optPBE-vdW gives WMo2Mn in Imm2 a calculated band gap of 0.00 eV.